Crystal & Symmetry & Case & Functional & Remark & Result & measured \\
\hline
BiInTeO$_6$ & No. 163 & at a temperature of 300 K & r2SCAN & - & intragranular κ$_{lat}$ along the a axis (grain size 100 nm) 3.2 W/m·K; single-grain lattice thermal conductivity κ$_l$ (b axis, 100 nm grain) 3.2 W/m·K; lattice thermal conductivity along the c axis within a single 100 nm grain 2.9 W/m·K & - \\
ScTiSbO$_6$ & No. 163 & $\mathrm{Mg_{Sc}}$ defect & HSE06 & - & E(0/−1) - E$_{VBM}$ 0.72 eV; E$_{CBM}$ - E(0/−1) 3.72 eV & - \\
YSi/c-BN(001) stack & - & - & r2SCAN & - & interfacial energy σ 3.18 J m-2 & - \\
Ba$_3$Si$_3$ON$_5$Cl & No. 9 & - & r2SCAN & - & first-neighbor distance r(Si–N) 1.70 Å; first-neighbor distance r(Si–O) 1.74 Å; first-neighbor distance r(Ba–N) 2.76 Å; first-neighbor distance r(Ba–Cl) 2.96 Å & - \\
MnAl(101) (P4/mmm) grown on Rb$_2$Te(110) (Fm$\bar{3}$m) & - & - & r2SCAN+rVV10 & - & d$_{min}$ (film–substrate) 2.84 Å; interfacial dipole 2.54 eV & - \\
half-Heusler YPdBi & - & $\mathrm{v_{Y}}$ defect, in the growth environment that most promotes this defect & r2SCAN with HSE06 band edges & - & E$_{form}$ (E$_F$ at midgap) 0.88 eV & - \\
PaSc2 & R-3m & - & r2SCAN & - & γ (most stable face and termination) 1.21 J m-2; work function Φ for the most stable facet and termination 3.68 eV & - \\
Ag(001) deposited on β-gallia-type Al$_2$O$_3$(100) & - & - & r2SCAN+rVV10 & this method failed a lab check: a work of adhesion's change between two substrates & reversible work per unit area to separate the interface into two free surfaces 0.54 J m-2; effective work of adhesion min(W$_{sep}$, 2γ_metal) 0.54 J m-2; contact angle (CA) 126 degrees & Ag on Al2O3: work of adhesion = 0.435 J/m² (polycrystal, solid metal, sintered at 700 C in H2) \\
Cu2CoSiO5 & C2/m & - & r2SCAN+U & - & n(O 2p) per atom summed over filled states 5.2; barycentre of the filled part of the O 2p band referenced to the valence band edge E$_v$ -4.36 eV & - \\
MnAu$_2$Zn$_3$ & No. 65 & - & r2SCAN & - & second-order elastic constant C$_{44}$ 37.7 GPa; second-order elastic constant C$_{55}$ 56.2 GPa; second-order elastic constant C$_{66}$ 58.0 GPa & - \\
Zn$_3$Te$_2$Se & No. 9 & - & r2SCAN+rVV10 & - & heat of formation -0.62 eV/atom & - \\
Zr$_3$O & No. 182 & - & r2SCAN & - & plasma frequency 2.4 eV; v$_F$,rms 0.22 ×10⁶ m/s; total DOS at the Fermi level (both spins) 0.88 per eV per atom; electron–phonon coupling constant λ 0.75; transport electron-phonon coupling constant 0.77; phonon energy at which the cumulative transport electron-phonon coupling reaches half its total 18 meV & - \\